DFT results

Formula, Symmetry, System, Method, ΔE vs. C2/m order [meV atom⁻¹]
MgPbSe2, P4/mmm, "P-1 site ordering, fraction of unlike pairs = 67%", DFT-PBEsol, 63.74